Compound	Space group	Theory	Density [g/cm³]	Energy above competing phases [meV/atom]	Cohesive energy [eV/atom]	States at Fermi level [per eV per atom]
Hf4O5	I4/m	r²SCAN	12.03	509	7.08	0.31